Simulation summary

Crystal & Functional & Interfacial energy [J/m2] \\
\hline
Sm/AlSb(001) interface & r2SCAN & -2.56 \\